Calculations on C12H22ClNO4 (space group P21) with r2SCAN+rVV10 yield a ΔE_hull of 135 meV per atom, a cohesive energy per atom of 4.41 eV/atom and a density of 1.44 g cm⁻³.

Calculations on SrMgPCl (space group #156) with HSE06+BSE yield an exciton binding energy (lowest direct state) of 0.370 eV and a n at 589 nm including e–h interaction of 2.607.

Calculations on K3Pb2NpTe6 (space group #12) with r2SCAN+rVV10 yield an electron occupation of the 3p subshell per potassium atom of 6.0, a K 3p-band center vs. EF (occupied states) of -13.67 eV, an electron occupation of the 6s subshell per lead atom of 1.9, a Pb 6s-band center vs. EF (occupied states) of -7.15 eV, an electron occupation of the 6p subshell per lead atom of 1.8 and an electron occupation of the 6d subshell per neptunium atom of 2.4.

With r2SCAN, we obtain for a neutral Ni vacancy in La3Ni2Pt2Ge4 (space group Immm) (Ni-rich) an unrelaxed formation energy E_f of 1.00 eV and a net magnetic moment change Δμ of 0.0 μB.

With r2SCAN, we obtain for BiNb6Te8 (space group #147) a DOS at the Fermi level (SOC included) of 0.67 per eV per atom.

Calculations on La8As3Te4Se (space group #166) with r2SCAN+rVV10 yield a dip position in the reflection spectrum of 750 nm and a reflectivity at the bottom of the spectral dip of 9 %.

With DD-RSH-CAM+SOC, we obtain for C20H8Br2Mn2O8S2 (space group #2) a calculated E_gap of 4.7 eV.

With r2SCAN+rVV10, we obtain for EuCd2Sb2 (space group #164) a DOS at the Fermi level (SOC included) of 0.10 per eV per atom.

Calculations on Sr2NiRh3As4 (space group #115) with r2SCAN yield an absorption cross section per unit volume of a small sphere in water from 400 to 700 nm of 29 μm²/μm³ and an absorption cross section per unit volume of a small sphere in water from 700 to 1350 nm of 7.2 μm²/μm³.

Calculations on Ba2Cr7O14 (space group R-3m) with r2SCAN+U yield a spin polarization P of the electric current of 100 %.

Calculations on hole transport in arsenious sulfide (space group #12) with HSE06 + spin-orbit coupling yield a Seebeck coefficient S at T = 300 K and doping concentration 1e+18 cm⁻³ of 597 μV/K, a Seebeck coefficient S at T = 300 K and doping concentration 1e+19 cm⁻³ of 400 μV/K, a Seebeck coefficient S at T = 300 K and doping concentration 1e+20 cm⁻³ of 214 μV/K and a Seebeck coefficient S at T = 300 K and doping concentration 1e+21 cm⁻³ of 70 μV/K.

With r2SCAN+rVV10 with HSE06 band edges, we obtain for Al vacancy in Ag2InAlTe4 (space group I-4) (in the growth that favours it most) a formation energy (charge +3, Fermi level at VBM) of 2.17 eV, a formation energy (charge +2, Fermi level at VBM) of 2.10 eV, a formation energy (charge +1, Fermi level at VBM) of 1.94 eV, a formation energy (charge 0, Fermi level at VBM) of 1.71 eV, a formation energy (charge -1, Fermi level at VBM) of 2.17 eV and a formation energy (charge -2, Fermi level at VBM) of 2.98 eV.

Calculations on Sr4Mn3O10 (space group #64) with r2SCAN+U yield a vibrational free energy at 50 K of 62 meV per atom, a vibrational free energy at 100 K of 60 meV per atom, a vibrational free energy at 200 K of 50 meV per atom, a vibrational free energy at 298 K of 32 meV per atom, a vibrational free energy at 600 K of -60 meV per atom and a vibrational free energy at 1000 K of -238 meV per atom.

With PET-OMat-S (machine-learned potential), we obtain for InGaS3 (space group #169) (under uniaxial strain of -4.5% in the [0001] direction, other dimensions fixed) a total energy per atom referenced to zero strain of 8.593 meV per atom and a tension-positive uniaxial stress of -2.610 GPa.

With r2SCAN, we obtain for SrCuC (space group P-1) a density of 5.13 g cm⁻³, a signed distance to the hull of all other phases (positive above) of 45 meV per atom, a cohesive energy per atom of 4.51 eV/atom and a density of states at the Fermi level of 0.21 per eV per atom.

Calculations on lead metaantimonate (space group #162) (calculated at 300 K) with r2SCAN yield a percentage ratio of third-order to harmonic forces under classical thermal sampling of 13, a 4ph percentage of the scattering rate of heat-carrying modes of 14 and a percentage of κ_lat carried by phonon coherences of 4.